gadolinium iodide (GdI4) (C2/m, no. 12) by r2SCAN+rVV10 -> ΔHf -1.20 eV per atom